{"compound": "WO3", "space_group": "I-42d, #122", "method": "r2SCAN+U", "total spin moment [μB per formula unit]": 0.00}
{"compound": "Dy2Pd4Ga3", "space_group": "Cmce, #64", "method": "r2SCAN meta-GGA", "remark": "4f moments left out", "magnetic moment [μB/formula unit]": 0.00}